Mg16In7SbP8N32 (Cm, no. 8)
functional: r²SCANh
calculated band gap: 1.88 eV

BaAg2SiTeS3 (P1, no. 1)
functional: HSE06
calculated band gap: 1.77 eV

Ti4AsN2S (P-6m2, no. 187)
functional: r2SCAN
calculated band gap: 0.00 eV

Sc2HfZrTi4Sb4 (Amm2, no. 38)
functional: HSE06
calculated band gap: 0.00 eV

RbCdAs (P4/nmm, no. 129)
functional: HSE06
calculated band gap: 0.83 eV

Sr2C2At (C2/c, no. 15)
functional: r²SCAN+rVV10
calculated band gap: 0.00 eV

ordered Cs0.75Rb0.25Br (Cmmm, no. 65), uniaxial strain ε = +2% along [001]
functional: r2SCAN
calculated band gap: 4.83 eV

FrK2H3 (P-3m1, no. 164)
functional: HSE06
calculated band gap: 3.32 eV

InGaB2As4 (Cm, no. 8), at a pressure of 10 GPa
functional: SCAN
calculated band gap: 0.23 eV

Gd2AgSi3 (Imm2, no. 44)
functional: r2SCAN
calculated band gap: 0.00 eV

Ba3PdIn3 (C2/m, no. 12)
functional: r2SCAN
calculated band gap: 0.00 eV

Ag2PdO2 (Immm)
functional: HSE06 with spin-orbit coupling
calculated band gap: 1.10 eV

SrLaAgS3 (C2/m)
functional: HSE06
calculated band gap: 1.86 eV

KSrUCl6 (P-31c)
functional: HSE06
calculated band gap: 3.33 eV

Na6O(SO4)2 (Fm-3m)
functional: GW (G0W0 from r²SCAN)
calculated band gap: 6.42 eV

LaRhTe (F-43m)
functional: HSE06
calculated band gap: 1.27 eV

α-Cr2O3
functional: r2SCAN
calculated band gap: 2.58 eV
observed: band gap 3.3 eV (crystalline)

RbYbSe2 (R-3m, no. 166), (0001) in-plane biaxial strain of +1%
functional: HSE06
remark: doubtful: two programs disagree under PBEsol; 4f levels left out
calculated band gap: 2.92 eV

BeGaAlSe4 (I-4, no. 82)
functional: DD-r²SCANH
calculated band gap: 3.25 eV

Li3AgCl4 (R3m), +2% biaxial strain in the (0001) plane
functional: BLYP
calculated band gap: 2.84 eV

TlNpTaO6 (Imma, no. 74)
functional: HSE06
calculated band gap: 3.34 eV

BaBF5 (Pmn21, no. 31)
functional: PBEsol
calculated band gap: 7.74 eV

Ba2P2TeO9 (P-1, no. 2)
functional: HSE06
calculated band gap: 5.16 eV

CoTeBr (Pmmn, no. 59), 2D sheet, 1L nanosheet
functional: HSE06
calculated band gap: 0.00 eV

C15 NbCr2, uniaxial strain ε = -1.6% along [001]
functional: HSE06
calculated band gap: 0.00 eV

PbPtF6 (R-3)
functional: DD-r²SCANH with spin-orbit coupling
calculated band gap: 5.34 eV

InGa4P4Sb (R3m, no. 160), +6.75% [11-20]/[1-100] shear strain
functional: r2SCAN
calculated band gap: 0.00 eV

AgPdTe3 (P-1, no. 2)
functional: HSE06
calculated band gap: 0.00 eV

TcPt3O6 (Cmmm), -3% biaxial strain in the (010) plane
functional: HSE06
calculated band gap: 0.00 eV

Sc3In3TiSe8 (R-3m, no. 166)
functional: HSEsol
calculated band gap: 0.00 eV

Ce2Si7 (Cmmm, no. 65), (110) face, 5.7 Å thick
functional: HSE06
calculated band gap: 0.00 eV

MgGa2SiN4 (I-42m, no. 121)
functional: HSE06
calculated band gap: 4.19 eV